Formula; Symmetry; Functional; Result
LaCr2B6; Immm; GGA-PBEsol; "volume of the unit cell (Z = 2) 168.6 Å³; volume per atom 9.367 Å³"
hexagonal TlSc2C; P6_3/mmc, no. 194; r2SCAN meta-GGA; "unit-cell volume 149.2 Å³; number of formula units Z 2"
AlW3O8; P-1; r2SCAN+U; "conventional cell volume 256.3 Å³; number of formula units Z 2"
triclinic Ta2Sr2Ba4O11; P1, no. 1; HSE06 hybrid DFT; "unit cell volume 316.9 Å³; number of formula units Z 1"
TaVWRu; P4mm; optB88-vdW; volume of the conventional unit cell (4 atoms) 61.28 Å³
rhombohedral Sn2MgO4; R3m, no. 160; SevenNet-0 (machine-learned potential); "unit cell volume (hexagonal axes) 603.2 Å³; number of formula units Z 6; volume per atom 14.36 Å³"
tetragonal PtCoMo2; I4/mmm, no. 139; PET-OMat-S (machine-learned potential); "unit cell volume 113.5 Å³; number of atoms in the cell 8"
orthorhombic I2O5 (iodine pentoxide); Fdd2, no. 43; r2SCAN+rVV10; cell volume V (56 atoms) 871.4 Å³
kotulskite (palladium monotelluride); P6_3/mmc, no. 194; optB88-vdW; "cell volume V (4 atoms) 91.57 Å³; volume per atom 22.89 Å³"
trigonal Ag3Li3I5Br; P3m1, no. 156; SevenNet-l3i5 (machine-learned potential); cell volume (12 atoms) 332.6 Å³
tetragonal BiPtRb; I4/mmm, no. 139; r2SCAN+rVV10; "volume of the conventional unit cell 953.3 Å³; number of formula units Z 8"
triclinic SnInAg8Au2; P-1, no. 2; r2SCAN meta-GGA; volume of the conventional unit cell (Z = 1) 218.1 Å³
LiCrTe2; P-3m1; vdW-DF-cx; "volume of the unit cell 89.86 Å³; number of formula units Z 1"
rhombohedral CsIF6 (cesium hexafluoroiodate(V)); R-3, no. 148; vdW-DF3-opt2; "unit-cell volume (hexagonal axes) 440.4 Å³; number of atoms in the cell 24"
tetragonal Ni4Cr2Ti2Si7; I4/mmm, no. 139; GGA-PBE; "volume of the conventional unit cell 747.0 Å³; number of formula units Z 4"
wurtzite zinc oxide; P6_3mc, no. 186; GGA-PBE; "unit-cell volume 49.64 Å³; number of formula units Z 2"
CdCl2; P63mc; PBE+D3(BJ); "volume of the conventional unit cell (6 atoms) 150.3 Å³; volume per atom 25.04 Å³"
tetragonal ZrS2 (zirconium disulfide); I4_1/amd, no. 141; r2SCAN meta-GGA; "unit cell volume (12 atoms) 289.3 Å³; volume per atom 24.11 Å³"
orthorhombic CrZrHf2N4; Pmmm, no. 47; r2SCAN meta-GGA; "volume of the conventional unit cell 89.58 Å³; number of atoms in the cell 8"
rhombohedral Rh3Fe3Si2; R3m, no. 160; r2SCAN meta-GGA; volume of the unit cell (hexagonal axes, 24 atoms) 301.4 Å³
monoclinic HfY2As3; C2/m, no. 12; PET-OMat-S (machine-learned potential); "cell volume (Z = 2) 274.1 Å³; volume per atom 22.84 Å³"
Nb3W2Mo3; Immm; r2SCAN+rVV10; "unit cell volume (16 atoms) 261.7 Å³; volume per atom 16.36 Å³"
rhombohedral Ni2Pd3Co2; R3m, no. 160; GGA-PBEsol; "cell volume V (hexagonal axes) 261.3 Å³; number of formula units Z 3"
TeO2; Pna21; r2SCAN+rVV10; "cell volume 207.2 Å³; number of atoms in the cell 12"
defect chalcopyrite zinc gallium selenide; -; GGA-PBE; "conventional cell volume 350.0 Å³; number of formula units Z 2; volume per atom 25.00 Å³"
NaInF4; R-3m; PET-MAD-S 1.6 (machine-learned potential); unit cell volume (hexagonal axes, 18 atoms) 228.4 Å³
B19 PtTi; -; PBE+D3; "volume of the conventional unit cell 60.36 Å³; number of formula units Z 2"
Pb4Ti2Ta2O13; C2221; HSE06 hybrid DFT; "cell volume (84 atoms) 1140 Å³; volume per atom 13.57 Å³"
monoclinic Ti3SiGe5; C2, no. 5; PET-MAD-S 1.6 (machine-learned potential); unit cell volume (Z = 2) 278.6 Å³
rhombohedral AlYH6; R-3m, no. 166; r2SCAN meta-GGA; "conventional cell volume (hexagonal axes) 202.6 Å³; number of formula units Z 3; volume per atom 8.440 Å³"
orthorhombic NiPtSi2; Pmc2_1, no. 26; GGA-PBE; "cell volume V 110.2 Å³; number of formula units Z 2"
monoclinic PbSnSi4C3Ge3; Cm, no. 8; GGA-PBEsol; cell volume V (Z = 2) 403.6 Å³